Computed values

Hf2N2Po (Immm, no. 71) was studied in r2SCAN, where its conventional cell volume equals 197.8 Å³ and its number of formula units Z equals 2.

Within r2SCAN, CrFe4Ni3 (C2, no. 5) (remark: doubtful) is found to have a conventional cell volume of 184.8 Å³, a number of atoms in the cell of 16 and a volume per atom of 11.55 Å³.

hexagonal-diamond Ge (P63/mmc) was studied in PBEsol, where its conventional cell volume (4 atoms) equals 91.23 Å³.

Within PBEsol, Ga3Al4P3As4 (R3m, no. 160) is found to have a conventional cell volume (hexagonal axes, 42 atoms) of 911.0 Å³.